Formula  Space group  Method  Alloy formation enthalpy from the Cc parent compounds BeAlSiN3 and BeAlSiP3 [meV atom⁻¹]
Be2Al2Si2P3N3  P1  optPBE-vdW  262.2